Computed values

formula; symmetry; theory; ρ [g/cm^3]
CrU₂N₃; No. 71; r2SCAN; 12.2